Simulation summary

When SrHf₂CoP₄ (P6₃mc) is calculated with r2SCAN, the magnetic moment per formula unit is 0.00 μB.
When Lu5Pb3 (P63/mcm) is calculated with r2SCAN, the magnetic moment is 0.00 μB per formula unit.
When MgMn₂F₆ (R3̄) is calculated with TM, the magnetic moment is 10.00 μB/formula unit.
When SmOs₂Si₂ (I4/mmm) is calculated with r2SCAN (remark: 4f moments left out), the total spin moment per formula unit is 0.00 μB.
When KLiLu2O4 (R3m) is calculated with HSE06, the total spin moment is 0.00 μB/formula unit.
We ran r²SCAN+rVV10 on Re₃Pt₁₂Co (P4/mmm) (remark: another spin order may be lower) and found that its total spin moment per formula unit is 7.78 μB.
We ran r²SCAN+rVV10 on Tl₄Bi₃Cu₃O₈ (P1) and found that its net moment is 0.00 μB/formula unit.
When Mg2H2Te (P-3m1) is calculated with HSE06, the net moment is 0.00 μB/formula unit.
When BaMn₂O₃ (Immm) is calculated with r²SCAN+U, the total spin moment per formula unit is 0.00 μB.
We ran r2SCAN on AlSi₆ (P3̄m1) and found that its magnetic moment is 0.00 μB per formula unit.
We ran HSEsol on In₂TeS₂ (I4₁md) and found that its total magnetic moment per formula unit is 0.00 μB.
We ran r2SCAN on HoZrN₂ (R3̄m) (remark: 4f moments left out) and found that its total spin moment is 0.00 μB/formula unit.
When Sr(OH)₂ (Pnma) is calculated with r²SCAN+rVV10, the total magnetic moment is 0.00 μB per formula unit.
We ran r2SCAN on LiLaSb₂ (P4/nmm) and found that its magnetic moment is 0.00 μB/formula unit.
When Mg₈Pd (I4/mmm) is calculated with r2SCAN, the net magnetic moment is 0.00 μB/formula unit.
When wolframite NiWO₄ is calculated with r²SCANh (remark: in its own antiferromagnetic order), the total magnetic moment is 0.00 μB/formula unit.
We ran r2SCAN on AgCr₅S₈ (P2₁/m) (remark: the magnetic order is undecided) and found that its net magnetic moment is 0.00 μB/formula unit.
We ran r2SCAN on 27R-SiC and found that its total spin moment per formula unit is 0.00 μB.
We ran PBEsol on Ho₂MgTiO₆ (P2₁/m) (remark: 4f moments left out) and found that its total magnetic moment per formula unit is 0.00 μB.
We ran HSEsol on Mg₂HgSe₃ (Cc) and found that its total spin moment per formula unit is 0.00 μB.
When MgV₂Se₄ (C2/c) is calculated with HSE06+D3 (remark: the magnetic order is undecided), the net magnetic moment is 4.00 μB/formula unit.
When Nb₂Ir₅Mn (Amm2) is calculated with r2SCAN (remark: other calculations of this phase find no net moment), the total spin moment per formula unit is 3.31 μB.
We ran r2SCAN on BaPbLaF₇ (Imm2) and found that its net moment is 0.00 μB/formula unit.
When Na₂Cu₂UTe₄ (C2/m) is calculated with r²SCAN+rVV10, the total magnetic moment per formula unit is 0.00 μB.
We ran r2SCAN on Sc₃NiAl₃Ge₂ (P6̄2m) and found that its net magnetic moment per formula unit is 0.00 μB.
When La₂ZnO₂Te₂ (P4₂/nmc) is calculated with r2SCAN, the net moment is 0.00 μB/formula unit.
We ran HSE06 on Pt2PdFe3 (P3m1) (remark: another spin order may be lower) and found that its magnetic moment is 10.85 μB/formula unit.
We ran HSE06 on YAuS₂ (P6₃/mmc) and found that its net magnetic moment is 0.00 μB per formula unit.
We ran r²SCAN+rVV10 on PbTiO₄ (P2/c) and found that its magnetic moment is 0.00 μB per formula unit.
When La₂Cr₂SiO₉ (C2/m) is calculated with r2SCAN (remark: another spin order may be lower), the magnetic moment is 4.00 μB per formula unit.
We ran r2SCAN on Cs₂LiCoF₆ (R3̄m) (remark: another spin order may be lower) and found that its total spin moment is 4.0 μB per formula unit.
When Na₄SiSe₄ (Pnma) is calculated with r²SCAN+rVV10, the net moment per formula unit is 0.00 μB.